Computed values

[r2SCAN + SOC] Al4 As4 Cd1 S1 in R3m, electrons: maximum S²σ/τ at 300 K = 9.6 ×10¹⁰ W/(m K² s), maximum S²σ/τ at 600 K = 25 ×10¹⁰ W/(m K² s), maximum S²σ/τ at 900 K = 42 ×10¹⁰ W/(m K² s)
[TASK] Al1 O9 Ta3 in Pmc21: TASK-calculated energy separation between the lowest direct gap and the fundamental gap = 0.01 eV
[r2SCAN + SOC] As1 P1 Sr2 Zn1 in Cmc21, holes: maximum S²σ/τ at 300 K = 5.1 ×10¹⁰ W/(m K² s), maximum S²σ/τ at 600 K = 16 ×10¹⁰ W/(m K² s), maximum S²σ/τ at 900 K = 28 ×10¹⁰ W/(m K² s)
[r²SCAN] Ga5 Ir6 Sc1 in Cmmm: real relative permittivity (n² − k²) at 633 nm = 7.0, ε2 at 633 nm = 18